Within PBEsol+DMFT at 600 K, paramagnetic, NiAl$_{3}$O$_{4}$(OH)$_{4}$ [P2$_{1}$, #4] is found to have a maximum root-mean-square z component of the instantaneous local moment in DMFT of 1.38 μB, a largest PM-state long-lived site magnetic moment along one axis calculated with DMFT of 1.00 μB and a DMFT band gap in the paramagnetic phase of 0.3 eV.